Simulation summary

| Compound | Symmetry | Theory | Result |
|---|---|---|---|
| orthorhombic As1 Sr1 | Immm | r²SCAN+rVV10 | unit cell volume (Z = 4) 258.4 Å³ |
| monoclinic Bi2 Mn1 O6 Pd1 | C2/c | r²SCAN+U | unit cell volume 500.4 Å³; number of atoms in the cell 40 |
| tetragonal Br4 F2 Mg3 | I4/mmm | GGA-PBEsol | unit cell volume 451.4 Å³; number of atoms in the cell 18 |
| orthorhombic Al2 As1 B2 N3 | Cmm2 | HISS | unit cell volume 161.4 Å³; number of formula units Z 2 |
| monoclinic Ge1 S2 | P2_1/c | HSE06+D3(BJ) | unit cell volume (12 atoms) 278.2 Å³ |
| tetragonal ordered Hf0.25Zr0.75O2 | P-42m | AM05 | unit cell volume (12 atoms) 133.4 Å³ |
| tetragonal Ag1 Al1 Cd2 Se4 | I-42m | HSE | unit cell volume (Z = 2) 429.5 Å³ |
| sinnerite (Cu6As4S9) | - | r²SCAN | unit cell volume (38 atoms) 722.0 Å³ |